DFT results

| formula | space group | system | functional | remark | result |
|---|---|---|---|---|---|
| Hf$_{2}$ZrNb$_{2}$S$_{10}$ | Cm | 2D form, 1 layer thick | PBE+D3(BJ) | - | cleavage energy E$_{cl}$ 0.48 J m-2 |
| RbNaTa$_{2}$O$_{6}$ | Fm-3m | - | r2SCAN | - | modulus of rigidity (G) 131.6 GPa; Young's modulus (Y) 326 GPa |
| Ga$_{3}$AsO$_{6}$ | Pm | - | r²SCAN+D4 | without LO-TO splitting | highest phonon wavenumber at q = 0 (without LO–TO splitting) 952 cm⁻¹ |
| CrFe$_{2}$GaGe$_{2}$ | Cmmm | - | r2SCAN | - | magnetic moment per atom 0.00 Bohr magnetons per atom |